Calculated properties

formula; method; remark; result
interface of SiGe (Ge content 90.625%) with SiGe (Ge content 78.125%), pseudomorphic on Si0.09375Ge0.90625(001); HSE06 with spin–orbit coupling; -; "electron barrier from the first layer into the second -0.0272 eV; hole barrier from the first layer into the second 0.0804 eV; calculated first layer's gap 0.811 eV; calculated second layer's gap 0.864 eV"
interface of KTaO3 with LaAl0.5Lu0.5O3, pseudomorphic on SrTiO3(001); a dielectric-dependent hybrid with spin–orbit coupling; this method failed a lab check: barrier for electrons; electron barrier from the first layer into the second 3.218 eV
interface of Zn0.875Cd0.125Se0.0625Te0.9375 with Hg0.6875Zn0.3125S0.4375Te0.5625, pseudomorphic on GaSb(001); HSE06 with spin–orbit coupling; -; "electron barrier from the first layer into the second -1.414 eV; hole barrier from the first layer into the second 0.050 eV; calculated first layer's gap 1.775 eV; calculated second layer's gap 0.412 eV"
interface of In0.5Ga0.5As0.1875P0.8125 with InGaP (In content 50%), pseudomorphic on GaAs(110); HSE06 with spin–orbit coupling; -; "electron barrier from the first layer into the second 0.095 eV; hole barrier from the first layer into the second 0.146 eV; calculated first layer's gap 1.705 eV; calculated second layer's gap 1.945 eV"
interface of AgNbO3 with KTa0.75Nb0.25O3, pseudomorphic on KTaO3(001); a dielectric-dependent hybrid with spin–orbit coupling; this method failed a lab check: barrier for electrons; electron barrier from the first layer into the second 0.398 eV
In0.1875Al0.125Ga0.6875As/In0.4375Ga0.5625As0.8125P0.1875 on GaAs(001); HSE06 with spin–orbit coupling; -; "electron barrier from the first layer into the second -0.194 eV; hole barrier from the first layer into the second -0.0503 eV; calculated first layer's gap 1.23 eV; calculated second layer's gap 0.985 eV"
interface of In0.0625Ga0.9375As0.625Sb0.375 with GaAsSb (Sb content 50%), pseudomorphic on InAs0.375P0.625(001); HSE06 with spin–orbit coupling; -; "electron barrier from the first layer into the second 0.138 eV; hole barrier from the first layer into the second -0.012 eV; calculated first layer's gap 0.467 eV; calculated second layer's gap 0.593 eV"
InAs0.875Sb0.125/AlSb on AlAs0.3125Sb0.6875(001); HSE06 with spin–orbit coupling; -; "electron barrier from the first layer into the second 1.243 eV; hole barrier from the first layer into the second -0.088 eV; calculated first layer's gap 0.137 eV; calculated second layer's gap 1.293 eV"
In0.4375Ga0.5625As0.625Sb0.375/In0.5Al0.5As0.3125P0.6875 on InP(001); HSE06 with spin–orbit coupling; -; "electron barrier from the first layer into the second 0.516 eV; hole barrier from the first layer into the second 0.891 eV; calculated first layer's gap 0.404 eV; calculated second layer's gap 1.81 eV"
In0.125Al0.4375Ga0.4375As/In0.1875Al0.3125Ga0.5P on GaAs(001); HSE06 with spin–orbit coupling; -; "electron barrier from the first layer into the second -0.174 eV; hole barrier from the first layer into the second 0.373 eV; calculated first layer's gap 1.746 eV; calculated second layer's gap 1.946 eV"
Hg0.1875Zn0.8125Se/ZnS0.25Se0.75 on GaAs(001); HSE06 with spin–orbit coupling; -; "electron barrier from the first layer into the second 0.516 eV; hole barrier from the first layer into the second 0.248 eV; calculated first layer's gap 1.66 eV; calculated second layer's gap 2.42 eV"
In0.125Al0.875N/Al0.75Ga0.25N on AlN(0001); HSE06 with spin–orbit coupling; -; "electron barrier from the first layer into the second 0.367 eV; calculated first layer's gap 4.46 eV; calculated second layer's gap 5.04 eV"
interface of Ge with AlPSb (Sb content 25%), pseudomorphic on GaAs(110); HSE06 with spin–orbit coupling; this method failed a lab check: barrier for electrons; electron barrier from the first layer into the second -0.216 eV
interface of AlAsSb (Sb content 37.5%) with InAlAs (In content 31.25%), pseudomorphic on InP(001); HSE06 with spin–orbit coupling; -; "electron barrier from the first layer into the second -0.046 eV; hole barrier from the first layer into the second 0.232 eV; calculated first layer's gap 1.523 eV; calculated second layer's gap 1.709 eV"
interface of ZnSTe (Te content 31.25%) with ZnCdS (Zn content 37.5%), pseudomorphic on GaAs(001); HSE06 with spin–orbit coupling; -; "electron barrier from the first layer into the second -0.605 eV; hole barrier from the first layer into the second 1.002 eV; calculated first layer's gap 2.033 eV; calculated second layer's gap 2.430 eV"
Hg0.4375Zn0.5625Te/Cd0.75Mg0.25Te on CdTe(001); HSE06 with spin–orbit coupling; -; "electron barrier from the first layer into the second 0.545 eV; hole barrier from the first layer into the second 0.494 eV; calculated first layer's gap 0.604 eV; calculated second layer's gap 1.64 eV"